Computed values

CdMgLi2 in Fm-3m, no. 225 | HSE | unit cell volume 299.4 Å³ | number of atoms in the cell 16
PtZn8 in I4/mmm | HSE | unit cell volume 261.8 Å³ | number of formula units Z 2
Ag2GeCdCl6 in R3, no. 146 | MACE-MPA-0 (machine-learned potential) | unit cell volume (hexagonal axes, 30 atoms) 759.0 Å³
ZnHg3Se2Te2 in Cm, no. 8 | DFT-LDA | unit cell volume 464.9 Å³ | number of atoms in the cell 16 | volume per atom 29.05 Å³
Al3Zr5HfN3 in Cm, no. 8 | GGA-PBEsol | unit cell volume (Z = 2) 383.5 Å³ | volume per atom 15.98 Å³
MoTa6 in C2/m, no. 12 | GGA-PBEsol | unit cell volume (Z = 2) 241.9 Å³
TiCuTlTe3 in P2_1/m, no. 11 | r²SCAN | unit cell volume (12 atoms) 334.8 Å³ | volume per atom 27.90 Å³
NbPb2LiO5 in P4mm, no. 99 | r²SCAN | unit cell volume (Z = 1) 139.3 Å³
orthorhombic barium indate | MACE-MPA-0+D3(BJ) (machine-learned potential) | unit cell volume (36 atoms) 627.0 Å³ | volume per atom 17.42 Å³
Mg5CuO6 in C2/m, no. 12 | r2SCAN+U | unit cell volume 224.2 Å³ | number of formula units Z 2 | volume per atom 9.340 Å³
CoGdO3 in R-3c, no. 167 | r²SCAN | unit cell volume (hexagonal axes, 30 atoms) 312.3 Å³
FeCo2PdNi4 in P-4m2 | GGA-PBEsol | unit cell volume (8 atoms) 89.01 Å³